Simulation summary

DFT-r2SCAN predicts that YTiNi [P4/nmm, #129] has a minimum titanium–nickel bond distance d_min of 2.45 Å and a minimum yttrium–nickel bond distance d_min of 2.76 Å.
r2SCAN+U gives CaCrSi4O10 [P4/ncc, #130] an incompressibility of 107 GPa.
r2SCAN+rVV10 gives RuBrCl6 [C2/c] an AFM ordering temperature (TN) of 32 K, a TMF of 47 K, a Curie–Weiss θ of -46 K, a magnon band width of 8.1 meV, a maximum magnon velocity of 5.9 km s⁻¹ and a lowest spin-wave speed c_min of 2.4 km s⁻¹.
r2SCAN+rVV10 predicts that Hf5Ge3 (10-11) grown on BaCu2S2 (001) (remark: this method failed a lab check: work of separation) has a separation work of 3.27 J m-2.
r2SCAN+rVV10 predicts that Pm-3m YMg(100) on P4/nmm AgLaOS(001), fit 2 has a closest atomic contact across the interface of 2.56 Å and an interface dipole potential of -0.299 eV.
DFT-r2SCAN predicts that CrNi2B4 [Immm] has a density of states at the Fermi level of 0.33 per eV per atom.
DFT-r2SCAN predicts that the (100) face of La2PdGe [P21/m, #11] has an E_vac − EF of 2.61 eV.
r2SCAN+rVV10 gives K3SrMg2Cl9 [P-3m1, #164] an electron mass m* in the basal (ab) plane of 0.48 m0 and an effective electron mass in the c direction of 0.43 m0.
r2SCAN+rVV10 gives GaAlSe3 [Cm] an incompressibility of 37 GPa.
r2SCAN+rVV10 gives Nb2NiSe2S4 [C2/m] a Ni RMS displacement per axis at 0 K of 0.045 Å, a Nb RMS displacement per axis at 0 K of 0.036 Å, a Se RMS displacement per axis at 0 K of 0.040 Å and a S RMS displacement per axis at 0 K of 0.049 Å.
r2SCAN+rVV10 gives Nb2Te3S [P3m1] a volume of 25.6 Å³ per atom.
DFT-r2SCAN gives Sr3H5At [Cmcm, #63] a formation energy of -0.83 eV/atom.